Formula & Symmetry & Case & Functional & Remark & Result \\
\hline
In$_2$Ga$_2$SSe$_3$ & P3m1 & Zn replacing In (next to 1 In and 3 S), substituted fraction x = 1/8 & r²SCAN+rVV10 & doubtful & net μ$_{spin}$ per cell 0.471 μ_B; largest atomic spin magnetic moment 0.029 μ_B \\
K$_4$Bi$_2$Si$_2$O$_7$(CO$_3$)$_2$ & R$\bar{3}$m & - & r²SCAN+rVV10 & - & density 4.05 g cm⁻³; signed distance to the hull of all other phases (positive above) 54 meV/atom; cohesive energy E$_c$ 5.15 eV/atom \\
monoclinic LaTaO$_4$ (100) with a cubic AlAs (110) overlayer & - & - & r²SCAN+rVV10 with HSE06 band edges & - & barrier height for holes going from AlAs to LaTaO$_4$ 3.72 eV; barrier height for electrons going from LaTaO$_4$ to AlAs 0.70 eV \\
Na$_4$ScIn$_3$S$_8$ & R$\bar{3}$m & - & r²SCAN & - & ΔE$_{hull}$ 14 meV/atom; cohesive energy E$_c$ 3.77 eV/atom; density 3.68 g cm⁻³ \\
Sr$_4$CaO$_5$ & I4/m & missing Sr atom & r²SCAN with HSE06 band edges & - & PL band width W(300 K) for electron capture by the -1 state 0.56 eV \\
CH5MnO4P & Pnma & - & r²SCAN+rVV10 and HSE06 & - & strongest infrared line wavenumber 974 cm^-1; intensity of the strongest infrared line 928 km/mol; total intensity of the IR-active modes 5356 km/mol; ω$_{LO}$,max 3632 cm^-1 \\
YbAgF$_4$ & I4/mcm & - & r²SCAN & - & average volume per atom 13.9 Å³/atom \\
BaSb$_2$F$_{12}$ & P$\bar{1}$ & - & r²SCAN+rVV10 and r²SCAN & - & strongest infrared line wavenumber 625 cm^-1; intensity of the strongest infrared line 515 km/mol; total intensity of the IR-active modes 2735 km/mol; ω$_{LO}$,max 722 cm^-1 \\
tetragonal AgInTe$_2$ (001) on a cubic Ag$_2$O (100) substrate & - & - & r²SCAN+rVV10 & - & work of interfacial separation 1.30 J m-2; smallest cross-interface atomic separation 2.04 Å; interface dipole potential step ΔV -0.53 eV \\
Cd$_3$Sn$_3$WO$_{12}$ & R3 & neutral interstitial O, vs. pure elements, 38 atoms/cell & r²SCAN+D3(BJ) & - & E$_f$ 1.00 eV \\
Ag$_5$F$_3$Br$_2$ & C2/m & neutral missing Ag atom (4-fold site), vs. pure elements, 30 atoms/cell & GGA-PBEsol & - & E$_f$ 0.27 eV \\
Ag$_2$Au$_3$Al$_2$ & C2/m & - & r²SCAN & - & Fermi-level density of states g(E$_F$) in the presence of SOC 0.26 per eV per atom \\
Ti$_2$Fe$_2$CuSb$_2$ & R3m & - & r²SCAN & - & formation enthalpy -0.20 eV/atom \\
HgSnF$_6$ & R$\bar{3}$ & - & r²SCAN & - & conduction-band density-of-states effective mass 0.53 m_0; effective DOS N$_c$ (T = 300 K) 9.8e+18 cm^-3; splitting between the lowest and second-lowest conduction bands 4.91 eV; hole effective mass 3.5 m_0; effective hole mass for density of states calculations 14 m_0; valence band effective density of states N$_v$ at room temperature 1.3e+21 cm^-3 \\
C14H18N12O8Zn & P-1 & - & r²SCAN+rVV10 & - & elastic modulus c$_{44}$ 10.9 GPa; elastic modulus c$_{55}$ 5.4 GPa; elastic modulus c$_{66}$ 12.5 GPa; elastic modulus c$_{14}$ -1.1 GPa; elastic modulus c$_{15}$ -1.7 GPa; elastic modulus c$_{16}$ -6.5 GPa \\
cubic NbFeSb (110) with a tetragonal CaHI (001) overlayer & - & - & r²SCAN+rVV10 with HSE06 band edges & - & barrier height for holes going from CaHI to NbFeSb -2.55 eV; barrier height for electrons going from NbFeSb to CaHI 0.11 eV \\
Bi$_2$ZnMnO$_6$ & R3 & - & r²SCAN+U & - & energy offset ΔE to the next same-spin valence band 0.02 eV \\
monoclinic BaBiO$_3$ (111) on a cubic GaN (110) substrate & - & - & r²SCAN+rVV10 & - & work of interfacial separation 1.41 J m-2; smallest cross-interface atomic separation 1.90 Å; interface dipole potential step ΔV -1.26 eV \\
Cs3Sn2Br5Cl2 & I4/mmm & - & r²SCAN+rVV10 & - & formation enthalpy -1.55 eV/atom \\
Cs4GaBr7 & C2 & - & r²SCAN+rVV10 & - & main component V$_{zz}$ of the EFG tensor at Ga 9.70 ×10²¹ V/m²; asymmetry parameter η of the Ga EFG tensor 0.27; Ga quadrupolar coupling constant C$_Q$ (absolute value) 40.1 MHz; Ga NQR frequency ν$_{NQR}$ (highest line) 20.3 MHz \\
Rb$_3$Np$_2$PuS$_6$ & C2/m & - & r²SCAN+rVV10 & - & conduction-band effective mass 4.20 m_0 \\
SrLa$_2$Mn$_2$O$_7$ & I4/mmm & - & r²SCAN+U & - & plasma frequency 2.26 eV; r.m.s. Fermi speed 5.66 ×10⁵ m/s; ρλ 57.0 ×10⁻¹⁶ Ω m²; lowest plasma frequency ω$_p$ 0.24 eV; highest plasma frequency ω$_p$ in any direction 2.77 eV; resistivity–mean free path product along the best axis 38.2 ×10⁻¹⁶ Ω m² \\
Zr$_3$Ta$_3$Ir$_2$ & R32 & - & r²SCAN & - & unit-cell edge length a 7.465 Å; lattice constant c 9.088 Å; density 13.64 g cm⁻³; mean nearest-neighbour distance 2.698 Å; avg. distance from Ir to its 12 NNs 2.945 Å \\
Sr$_4$GeS$_5$ & I4/mmm & - & WC & - & average volume per atom 25.6 Å³/atom \\